First-principles data

compound	space group	theory	result
Be<sub>3</sub>LaAs<sub>3</sub>	P6<sub>3</sub>/mmc, #194	r2SCAN+rVV10	conventional cell volume (Z = 2) 262.1 Å³; volume per atom 18.72 Å³
ZnPb<sub>2</sub>I<sub>6</sub>	P-31m, #162	rVV10	conventional cell volume 362.0 Å³; number of formula units Z 1
CsC8	P6/mmm	r2SCAN+rVV10	volume of the unit cell (9 atoms) 126.6 Å³; volume per atom 14.07 Å³
YAl3N4	Pmn21	r2SCAN	unit-cell volume 370.2 Å³; number of formula units Z 4
MoSTe	P3m1	rev-vdW-DF2	cell volume 257.9 Å³; number of atoms in the cell 12
Ba2CoTaO6	R3m	r2SCAN+U	unit cell volume (hexagonal axes, Z = 6) 808.2 Å³
Au<sub>8</sub>Ni	I4/mmm, #139	EAM (force field)	cell volume V (18 atoms) 294.7 Å³
In<sub>2</sub>GeAs<sub>2</sub>	Imm2, #44	r2SCAN	unit cell volume (20 atoms) 547.8 Å³
La4In2O	I4/mmm	r2SCAN	unit-cell volume (14 atoms) 424.1 Å³
CuNi<sub>2</sub>Sc<sub>3</sub>	P-3m1, #164	HSE06	unit cell volume (12 atoms) 194.8 Å³
CrV(BO3)2	R-3	HSE06	conventional cell volume (hexagonal axes) 263.1 Å³; number of formula units Z 3
LiNaRb<sub>2</sub>S<sub>2</sub>	P-4m2, #115	PET-OMat-S (machine-learned potential)	conventional cell volume 159.6 Å³; number of formula units Z 1; volume per atom 26.59 Å³